## tetragonal AmAu₄ (I4/mmm, #139)
r2SCAN results
average volume per atom: 21.2 Å³ per atom

## monoclinic Sr₂Bi₂O₂Se₃ (C2/m, #12), neutral O monovacancy, in the oxygen-rich limit
r2SCAN results
formation energy E_f: 3.86 eV

## tetragonal Sc₂CuIn (P4/mmm, #123), lattice parameters set to Sc₂AuIn values
PBEsol results
N(E) within ~0.2 eV of EF: 0.894 states/eV per atom
average band velocity magnitude at EF: 2.946 10⁵ m/s
orientationally averaged unscreened plasma frequency: 3.767 eV
free-carrier plasma energy in the ab plane: 3.887 eV
ωp ∥ c: 3.515 eV
product of resistivity and electron mean free path, averaged over directions: 13.48 10⁻¹⁶ Ω m²

## hexagonal Ba₆Sn₂Ge (P-62m, #189)
HSE06 results
calculated fundamental gap including spin–orbit effects: 0.00 eV

## film of RuO₂ (100) on Bi₂Sn₂O₇ (110)
r2SCAN+rVV10 results
remark: this method failed a lab check: work of separation
work per unit area to separate the interface into two free surfaces: 0.88 J/m2

## monoclinic RbAm₂SbS₈ (Cm, #8)
r2SCAN+rVV10 results
Am 6d partial density of states at the Fermi level per eV per Am atom: 0.11
Am 5f partial density of states at the Fermi level per eV per Am atom: 0.96
Sb 5s partial density of states at the Fermi level per eV per Sb atom: 0.036
Sb 5p partial density of states at the Fermi level per eV per Sb atom: 0.089
S 3p partial density of states at the Fermi level per eV per S atom: 0.16

## rhombohedral CuFeO₂
r2SCAN+U results
⟨q_Bader⟩(Cu): 0.61 e
⟨q_Bader⟩(Fe): 1.91 e
⟨q_Bader⟩(O): -1.26 e

## monoclinic KCrGeSe₃ (P2₁/m, #11)
r2SCAN+rVV10 results
energy above the ground-state hull: 16 meV/atom
E_coh per atom: 3.66 eV atom⁻¹
density: 4.44 g/cm³